{"compound": "tetragonal ordered Cd0.5Zn0.5Se", "space_group": "P-4m2", "method": "DFT-PBEsol", "volume of the unit cell (4 atoms) [Å³]": 100.4}
{"compound": "MnCo2PtN", "space_group": "P4/mmm", "method": "DFT-r2SCAN", "unit cell volume (5 atoms) [Å³]": 56.75}